Calculated properties

Q: What does r²SCAN+rVV10 give for tetragonal RbAlS8 in I-4?
A: The density is 2.14 g/cm³, the energy above competing phases is 152 meV/atom and the cohesive energy is 3.38 eV/atom.

Task: estimate the r²SCAN+rVV10 result for orthorhombic BaHgO2 in Pnnm.
Answer: density 7.48 g/cm³, energy above competing phases 33 meV/atom and cohesive energy 3.93 eV/atom

Task: estimate the r²SCAN result for orthorhombic Mo2IrB2 in Pnnm.
Answer: density 12.04 g/cm³, energy above competing phases 43 meV/atom, cohesive energy 6.58 eV/atom and states at Fermi level 0.47 per eV per atom

As measured, CuCr2O4 (I41/amd) has a density of 5.4 g/cm³ (tetragonal spinel).
Q: What does r²SCAN+rVV10 give for tetragonal CuCr2O4 in I41/amd?
A: The density is 5.53 g/cm³, the energy above competing phases is 7 meV/atom and the cohesive energy is 5.28 eV/atom.